DFT results

formula	symmetry	functional	result
triclinic VCsSeS2	P-1	r²SCAN+rVV10	conventional cell volume (Z = 2) 278.3 Å³; volume per atom 27.83 Å³
rhombohedral MoCrF6	R-3	r2SCAN	volume of the unit cell (hexagonal axes) 307.9 Å³; number of atoms in the cell 24